First-principles data

Crystal & Space group & Theory & Frequency of the lowest Γ-point optical mode (negative values denote imaginary frequencies) [cm-1] \\
\hline
Hf5 Zn1 & P-62m, #189 & HSE06 & 56.48 \\